DFT results

| Compound | Symmetry | Case | Functional | Result |
|---|---|---|---|---|
| InSn | P4/mmm, tetragonal | - | DFT-r2SCAN | g(EF) 0.50 per eV per atom |
| orthorhombic Cu2GeSe3 | Imm2 | -1% biaxial strain in the (010) plane | DFT-PBEsol | lowest ω_opt(Γ) (< 0 if imaginary) 49.36 cm⁻¹ |
| Cs2AgAmBr6 | Fm-3m | - | r²SCAN+rVV10 | splitting between the top valence band and the next same-spin band 0.05 eV |
| CaScZnGa | F-43m, cubic | - | DFT-r2SCAN | V/N 21.0 Å^3/atom |
| Hf2NbFe | P4/mmm, tetragonal | - | DFT-r2SCAN | optical absorption per unit volume of a small spherical particle in water between 400 and 700 nm 15 μm²/μm³; optical absorption per unit volume of a small spherical particle in water between 700 and 1350 nm 4.0 μm²/μm³ |
| ordered Mg0.5Cd0.5S | R-3m, rhombohedral | - | DFT-r2SCAN | Mg phonon band center 209 cm⁻¹; Cd phonon band center 95 cm⁻¹; S phonon band center 211 cm⁻¹ |
| ZrMo3S6Te2 | P3m1, trigonal | - | rev-vdW-DF2 | V/N 20.6 Å^3/atom |
| Rh6PtGa | C2/m | - | DFT-r2SCAN | EFG Vzz (Ga) -0.75 ×10²¹ V/m²; EFG asymmetry parameter η at the Ga site 0.11; unsigned quadrupole coupling constant (QCC) of Ga 3.10 MHz; frequency of the uppermost Ga NQR line 1.56 MHz |